Nb2InC MAX phase (P63/mmc) / linear response in r2SCAN / electron-phonon mass enhancement parameter λ at the r2SCAN level: 0.39